[DFT (r2SCAN)] Ga2NiCu5S8 [#111]: least plasma energy over polarisations = 0.98 eV, ratio of the second-greatest to the greatest of the three principal plasma energies = 1, share of sunlight that a flat surface absorbs = 62 %, transmittance of daylight through a film 200 nm thick = 7 %, plasmonic quality −ε1/ε2 at 555 nm = 0.00, reflectance at 555 nm = 11 %